Cs2Mn3Te4 (Ibam, No. 72) | r²SCAN+rVV10 | elastic constant (C11): 37.8 GPa | elastic constant (C12): 13.4 GPa | elastic constant (C13): 14.7 GPa | elastic constant (C22): 39.7 GPa | elastic constant (C23): 16.2 GPa | elastic constant (C33): 32.8 GPa